DFT results

Ba<sub>7</sub>Al<sub>4</sub>Ge<sub>9</sub> (Fmm2, orthorhombic) by r²SCAN → formation energy from the elements -0.62 eV/atom